Calculated properties

| Formula | Symmetry | Functional | Remark | Result |
|---|---|---|---|---|
| SrPuO2(SeO3)2 | P-1, triclinic | r2SCAN+U | - | volume of the conventional unit cell (24 atoms) 399.4 Å³ |
| Rh2ZnIn2 | Immm, orthorhombic | r2SCAN | - | volume of the unit cell 172.4 Å³; number of atoms in the cell 10; volume per atom 17.24 Å³ |
| LiV3O4 | Pmmm | r2SCAN+U | - | unit cell volume (8 atoms) 75.12 Å³; volume per atom 9.390 Å³ |
| Ba4Sn2Bi5 | P2/m, monoclinic | HISS | - | volume of the conventional unit cell (Z = 1) 415.9 Å³ |
| wurtzite BP | P63mc | PET-OMat-S (machine-learned potential) | - | cell volume V (Z = 2) 47.08 Å³ |
| ZrAgIn | Cmcm, orthorhombic | HISS | - | unit cell volume 245.6 Å³; number of atoms in the cell 12; volume per atom 20.47 Å³ |
| HfZrIr2W2 | Imm2, orthorhombic | optB88-vdW | - | volume of the unit cell 211.6 Å³; number of atoms in the cell 12 |
| TiGe | F-43m, cubic | PBE | - | unit cell volume (Z = 4) 199.5 Å³ |
| HfSi2C3 | P3m1, trigonal | PET-OMAD-S (machine-learned potential) | - | volume of the unit cell 145.1 Å³; number of atoms in the cell 12; volume per atom 12.09 Å³ |
| Ca3Cr2O7 | I4/mmm, tetragonal | r2SCAN+U | - | cell volume V (24 atoms) 270.2 Å³ |
| TaVSe5 | I4mm, tetragonal | PBEsol | doubtful | unit-cell volume 505.6 Å³; number of atoms in the cell 14 |
| half-Heusler LiAlSi | - | LDA | - | cell volume 202.1 Å³; number of formula units Z 4 |
| ZnCu | P-6m2 | vdW-DF2 | - | unit cell volume 29.51 Å³; number of atoms in the cell 2; volume per atom 14.76 Å³ |
| LiAgSnF6 | R3, rhombohedral | r2SCAN | - | unit-cell volume (hexagonal axes, Z = 3) 365.9 Å³ |
| CaY2Ag2O5 | R-3m, rhombohedral | r2SCAN | - | unit cell volume (hexagonal axes) 441.0 Å³; number of atoms in the cell 30 |
| LTT La2NiO4 | - | r2SCAN+U | - | unit cell volume (28 atoms) 382.8 Å³ |
| Ni2B (dinickel boride) | P6_3/mmc, hexagonal | LDA | - | volume of the conventional unit cell 52.40 Å³; number of atoms in the cell 6 |
| BaHfF6 (barium hexafluorohafnate) | R-3m, rhombohedral | r2SCAN | - | cell volume V (hexagonal axes) 370.2 Å³; number of atoms in the cell 24 |
| Sn2SiGeO8 | Immm | MACE-MPA-0 (machine-learned potential) | - | unit cell volume 255.6 Å³; number of formula units Z 2 |
| Sn2SiS4 | Cm | r2SCAN | - | unit-cell volume 395.5 Å³; number of atoms in the cell 14 |
| Dy2O2BrCl | P4/nmm, tetragonal | PBE | - | unit cell volume 243.7 Å³; number of formula units Z 2; volume per atom 20.31 Å³ |
| Nb2IrPt2Sn3 | Imm2, orthorhombic | r2SCAN | - | unit cell volume 359.7 Å³; number of atoms in the cell 16; volume per atom 22.48 Å³ |
| Ga2HfF6 | P42/mnm | r2SCAN+rVV10 | - | volume of the unit cell 327.2 Å³; number of formula units Z 2; volume per atom 18.18 Å³ |
| AgCuZn4 | C2/m, monoclinic | r2SCAN+D3(BJ)-ATM | - | unit cell volume 165.9 Å³; number of atoms in the cell 12; volume per atom 13.83 Å³ |
| ScPt2In | R-3m, rhombohedral | r2SCAN | - | cell volume V (hexagonal axes) 426.2 Å³; number of atoms in the cell 24 |
| SmPdSb2 | P4/nmm, tetragonal | r2SCAN | - | volume of the conventional unit cell 194.6 Å³; number of formula units Z 2 |
| cubic Laves phase ZrZn2 | - | PBEsol | - | cell volume V 385.8 Å³; number of formula units Z 8 |
| YScInN3 | P3m1, trigonal | r2SCAN | - | unit-cell volume (Z = 1) 77.46 Å³; volume per atom 12.91 Å³ |
| Sn2SSe3 | C2, monoclinic | MACE-MPA-0 (machine-learned potential) | - | unit cell volume (24 atoms) 761.0 Å³ |
| Ti10Sb6P | P-31m, trigonal | r2SCAN | - | unit cell volume 307.5 Å³; number of atoms in the cell 17 |
| La2Se2S | R-3m, rhombohedral | PET-OMat-S+D3(BJ) (machine-learned potential) | - | unit cell volume (hexagonal axes) 459.1 Å³; number of formula units Z 3; volume per atom 30.61 Å³ |
| Mn2AlB2 MAB phase | Cmmm | rev-vdW-DF2 | - | volume of the conventional unit cell (10 atoms) 90.10 Å³; volume per atom 9.010 Å³ |